TlNa3Br4 [R-3m] | r2SCAN+rVV10 | density 4.40 g/cm³ | energy above competing phases 15 meV/atom | cohesive energy 3.03 eV/atom
ThCuNTe [P4/nmm] | r2SCAN+rVV10 | density 9.09 g/cm³ | energy above competing phases 10 meV/atom | cohesive energy 5.78 eV/atom